Computed values

When Pd5Ga2Sn (I4/mcm) is calculated with DFT (r2SCAN), the C_abs/V of a small sphere in water (400–700 nm) is 20 μm²/μm³ and the C_abs/V of a small sphere in water (700–1350 nm) is 7.1 μm²/μm³.

When orthorhombic Sr3SnAs4 (Pnma) is calculated with r2SCAN+rVV10, the d_NN(As–As) is 2.47 Å, the nearest-neighbour bond length d(Sn–As) is 2.54 Å and the nearest-neighbour bond length d(Sr–As) is 3.03 Å.